Calculated properties

MgTi4(PO4)6 (space group R-3) | DFT (r2SCAN) | vibrational free energy at 50 K: 94 meV atom⁻¹ | vibrational free energy at 100 K: 93 meV atom⁻¹ | vibrational free energy at 200 K: 87 meV atom⁻¹ | vibrational free energy at 298 K: 74 meV atom⁻¹ | vibrational free energy at 600 K: 5 meV atom⁻¹ | vibrational free energy at 1000 K: -138 meV atom⁻¹
CuNi$_{14}$Mo (space group P4/mmm, No. 123) | DFT (r2SCAN) | free-carrier plasma frequency: 3.10 eV | Fermi velocity v$_{F}$ (rms): 1.89 ×10⁵ m/s | bulk resistivity × electron mean free path: 13.0 ×10⁻¹⁶ Ω m² | smallest intraband plasma frequency: 2.23 eV | maximum plasma frequency: 3.45 eV | best-axis ρλ: 11.5 ×10⁻¹⁶ Ω m²
Al$_{2}$In$_{5}$Hf$_{4}$ (space group P2/m, No. 10) | DFT (r2SCAN) | shortest Al–Al distance: 2.63 Å | NN In–Al separation: 2.82 Å | NN Hf–Al separation: 2.90 Å | shortest In–In distance: 2.97 Å
C$_{6}$H$_{5}$BrN$_{2}$ (space group P$\bar{1}$, No. 2) | rVV10 | modulus of rigidity (Hill average): 3.07 GPa | aggregate Young's modulus Y (VRH): 8.54 GPa | Poisson's ratio ν$_{H}$ in the Hill approximation: 0.390